Simulation summary

Task: estimate the r2SCAN+rVV10 result for amorphous In10S71Se19 (remark: a learned potential made the glass).
Answer: mass density (ρ) 2.94 g/cm^3